Computed values

With DFT (r2SCAN), we obtain for monoclinic Ca<sub>2</sub>Ge<sub>2</sub>As<sub>3</sub>P (C2) a volume of the unit cell of 400.0 Å³ and a number of formula units Z of 2.

With SevenNet-l3i5 (machine-learned potential), we obtain for tetragonal AlZn<sub>3</sub>Rh<sub>4</sub> (I4/mmm) a cell volume of 221.7 Å³, a number of atoms in the cell of 16 and a volume per atom of 13.86 Å³.

Calculations on orthorhombic KFeBr3 (Pnma) with r2SCAN+U yield a cell volume V of 564.4 Å³ and a number of atoms in the cell of 20.

Calculations on cubic InCa (Pm-3m) with DFT (r2SCAN) yield a conventional cell volume (Z = 1) of 56.48 Å³ and a volume per atom of 28.24 Å³.